With r²SCAN+rVV10 with HSE06 band edges, we obtain for Pm-3m FeRh(100) on P42/mnm CoF2(110) (remark: this method failed a lab check: a barrier's change between two metals on one substrate) an n-SBH of 2.50 eV and a p-SBH of 2.47 eV.

Calculations on BaSrLaBiO₆ in Pc, monoclinic with r2SCAN yield a highest lattice vibrational frequency of 601 cm-1, a frequency of the highest longitudinal optical (LO) mode at the Γ point of 601 cm-1, an average phonon frequency of 263 cm-1, a Θ_D from the first moment of the phonon DOS of 504 K, a max. phononic bandgap width of 20 cm-1 and a zero-point energy (ZPE) of 48.9 meV/atom.